{"formula": "AgGa2", "sg": "P4/mmm", "xc": "GGA-PBEsol", "cell volume [Å³]": 52.92, "number of atoms in the cell": 3}
{"formula": "monoclinic Pb6S5", "sg": "C2/m, #12", "xc": "r²SCAN", "cell volume (Z = 2) [Å³]": 611.4}
{"formula": "B3 beryllium selenide", "xc": "r²SCAN+rVV10", "cell volume (8 atoms) [Å³]": 136.5}
{"formula": "BaCuAlSi2", "sg": "I-4m2", "xc": "GGA-PBEsol", "cell volume [Å³]": 192.1, "number of atoms in the cell": 10}